{"compound": "KCoP3O9", "space_group": "P-6c2", "system": "neutral Co vacancy, Co-rich", "method": "r²SCAN+U", "energy of formation [eV]": 6.17}
{"compound": "BaCuBi", "space_group": "P-6m2", "system": "neutral Bi vacancy, 24-atom cell, from the pure elements", "method": "DFT-r2SCAN", "energy of formation [eV]": 3.45}
{"compound": "YCu3Al2", "space_group": "P6/mmm", "system": "neutral Y(i), vs. pure elements, 54 atoms/cell", "method": "DFT-PBEsol", "energy of formation [eV]": 1.15}
{"compound": "Ba3Ti2S7", "space_group": "I4/mmm", "system": "neutral V(Ba) (9-fold site), vs. pure elements, 24 atoms/cell", "method": "DFT-HSE06", "remark": "doubtful: it includes the strain energy of another functional's geometry", "energy of formation [eV]": 7.51}
{"compound": "Ca5Mg", "space_group": "P-62m", "system": "neutral V(Mg), Ca-rich environment, 36 atoms per supercell", "method": "PET-OMat-S (machine-learned potential)", "energy of formation [eV]": 1.06}
{"compound": "Cr3Si (trichromium silicide)", "space_group": "Pm-3n", "system": "neutral V(Si), silicon-rich environment", "method": "DFT-r2SCAN", "energy of formation [eV]": 4.12}
{"compound": "Ba2CdSe2F2", "space_group": "P-4m2", "system": "neutral Ba interstitial, 28-atom cell, from the pure elements", "method": "MS-B86bl", "remark": "doubtful: it includes the strain energy of another functional's geometry", "energy of formation [eV]": 0.51}
{"compound": "Ge2Si7C", "space_group": "R3m", "system": "neutral V(Si) (site 1 of 7), vs. pure elements, 30 atoms/cell", "method": "DFT-PBEsol", "remark": "doubtful: it relaxed to a cell whose proportions differ from the given one's by over 8%", "energy of formation [eV]": 2.45}
{"compound": "La4As3Se", "space_group": "P2/c", "system": "neutral La vacancy (next to 4 As and 2 Se), 32-atom cell, from the pure elements", "method": "DFT-HSE06", "remark": "doubtful: it includes the strain energy of another functional's geometry", "energy of formation [eV]": 4.70}
{"compound": "Ca2OsInO6", "space_group": "P21/c", "system": "neutral Ca-on-In antisite, 40-atom cell, from the pure elements", "method": "r²SCAN+D3(BJ)-ATM", "remark": "not the ground state", "energy of formation [eV]": -2.47}
{"compound": "Sc3Pd12Sb", "space_group": "P4/mmm", "system": "neutral Sc-on-Pd antisite (site 4 of 5), 32-atom cell, from the pure elements", "method": "r²SCAN+D3(BJ)-ATM", "energy of formation [eV]": -0.07}
{"compound": "MgGeP2 (magnesium germanium phosphide)", "space_group": "P-4m2", "system": "neutral V(Mg), vs. pure elements, 32 atoms/cell", "method": "optB88-vdW", "remark": "doubtful: it includes the strain energy of another functional's geometry", "energy of formation [eV]": 2.36}
{"compound": "ScFeAl", "space_group": "Amm2", "system": "neutral V(Sc) (next to 5 Al, 7 Fe and 4 Sc), vs. pure elements, 36 atoms/cell", "method": "PET-OMat-S (machine-learned potential)", "energy of formation [eV]": 2.62}
{"compound": "Mg3La4", "space_group": "P2/m", "system": "neutral La(Mg), Mg-rich environment, 28 atoms per supercell", "method": "DFT-r2SCAN", "remark": "doubtful: it includes the strain energy of another functional's geometry", "energy of formation [eV]": 0.52}
{"compound": "In5GaAs2Sb4", "space_group": "Pm", "system": "neutral Sb(i), vs. pure elements, 24 atoms/cell", "method": "BEEF-vdW", "remark": "doubtful: it includes the strain energy of another functional's geometry", "energy of formation [eV]": 1.97}
{"compound": "Sc6MnAs2", "space_group": "P-62m", "system": "neutral O(i), vs. pure elements, 27 atoms/cell", "method": "DFT-r2SCAN", "energy of formation [eV]": -5.47}